{"compound": "potassium iron cobalt germanide (KFe6Co6Ge6)", "space_group": "No. 174", "method": "DFT (r2SCAN)", "unit-cell volume (19 atoms) [Å³]": 284.4}
{"compound": "tungsten nitride (WN2)", "space_group": "No. 187", "method": "r²SCAN+rVV10+SOC", "unit-cell volume (Z = 1) [Å³]": 28.37, "volume per atom [Å³]": 9.456}